First-principles data

tetragonal SrAl$_2$ZrO$_6$ (I-42m, No. 121)
functional: SevenNet-l3i5 (machine-learned potential)
unit-cell volume: 208.1 Å³
number of atoms in the cell: 20

rhombohedral Hf$_3$Zr$_2$CN$_4$ (R3m, No. 160)
functional: DFT-PBE
unit-cell volume (hexagonal axes, 30 atoms): 362.1 Å³

monoclinic BiHf$_{17}$Ti$_6$O$_{48}$ (Cm, No. 8)
functional: DFT-r2SCAN
unit-cell volume: 3180 Å³
number of formula units Z: 4
volume per atom: 11.04 Å³

ferroelectric LiNbO3 (R3c)
functional: MACE-MPA-0 (machine-learned potential)
unit-cell volume (hexagonal axes): 335.5 Å³
number of formula units Z: 6
volume per atom: 11.18 Å³